Ba2InTaO6 (space group Fm-3m)
functional: DFT-PBEsol
remark: doubtful: the cell's symmetry or starting geometry may have kept it from a lower structure
min. optical phonon freq. at Γ (imag. as negative): -35.25 1/cm

tetragonal KLaI4 (space group P4/mmm, #123)
functional: BEEF-vdW
min. optical phonon freq. at Γ (imag. as negative): 20.05 1/cm

hexagonal Si5C (space group P-6m2, #187)
functional: DFT-r2SCAN
min. optical phonon freq. at Γ (imag. as negative): 74.59 1/cm

orthorhombic MgTiN2 (space group Pmmn, #59)
functional: PET-OMAD-S (machine-learned potential)
min. optical phonon freq. at Γ (imag. as negative): -151.0 1/cm

In5AlP4As2 (space group P3m1), on the lattice of In5AlP4Sb2
functional: DFT-r2SCAN
min. optical phonon freq. at Γ (imag. as negative): 34.48 1/cm

Hg2Zn3S4Se (space group R3m)
functional: DFT-PBEsol
min. optical phonon freq. at Γ (imag. as negative): 19.59 1/cm

rhombohedral BaCu2Si (space group R-3m, #166)
functional: DFT-HSE06
min. optical phonon freq. at Γ (imag. as negative): 63.76 1/cm

rhombohedral AlBP2 (space group R3m, #160), at 6 GPa
functional: PET-OMat-S+D3(BJ) (machine-learned potential)
min. optical phonon freq. at Γ (imag. as negative): 144.6 1/cm